Computed values

crystal	space group	method	result
Cu₂SnSb	R3̄m	r²SCAN	unit cell volume (hexagonal axes) 234.6 Å³; number of formula units Z 3; volume per atom 19.55 Å³
ordered Al₀.₅Ga₀.₅Se₂	P1	rVV10	cell volume V (6 atoms) 158.8 Å³
rutile ferrous fluoride	P4₂/mnm	r²SCAN-L	cell volume (6 atoms) 72.66 Å³; volume per atom 12.11 Å³
BaSr₂La₃Te₆	P4̄m2	r²SCAN+rVV10	volume of the unit cell 862.3 Å³; number of formula units Z 2
Sc4Ag2HgAl	R-3m	GGA-PBEsol	unit-cell volume (hexagonal axes, Z = 3) 473.8 Å³
Y4Se3SCl4	Fmm2	vdW-DF	cell volume V (48 atoms) 1443 Å³
Sn₃AsO₄F₃	R3	r²SCAN+rVV10	unit-cell volume (hexagonal axes) 574.8 Å³; number of formula units Z 3
YBiHfO₅	Pbca	r²SCAN+rVV10	volume of the conventional unit cell 910.1 Å³; number of atoms in the cell 64
cobalt triantimonide skutterudite	-	vdW-DF3-opt2	volume of the conventional unit cell (32 atoms) 745.9 Å³
ilmenite-type NaNbO3	R-3	GGA-PBEsol	volume of the unit cell (hexagonal axes, 30 atoms) 383.0 Å³
CaAl₄	I4/mmm	r²SCAN	conventional cell volume (Z = 2) 210.1 Å³
PbSb2O6	P-31m	r²SCAN	volume of the unit cell (9 atoms) 132.9 Å³
Zn3P2S8	P-4n2	GGA-PBE	cell volume V 575.4 Å³; number of atoms in the cell 26
Cu3Au-type HfIr₃	-	SCAN	unit cell volume 58.77 Å³; number of atoms in the cell 4
Sc₄InAl₂N₇	R3m	PET-OMat-S (machine-learned potential)	unit cell volume (hexagonal axes, 42 atoms) 456.1 Å³; volume per atom 10.86 Å³
ordered BiSb₂O₄Br₀.₅Cl₀.₅	I4/mmm	r²SCAN	unit cell volume 533.9 Å³; number of atoms in the cell 32